TaCr4NbC6 (Pmmm) / PBEsol (remark: doubtful; another spin order may be lower) / net magnetic moment: 5.28 μB per formula unit